When orthorhombic Mg6GaGe2 [Immm, No. 71] (pair: Ga Ge) is calculated with a learned potential, in random cells that it relaxed and DFT didn't, the E_ord (MLIP energies, cells relaxed with the MLIP and not DFT) is -1 meV atom⁻¹.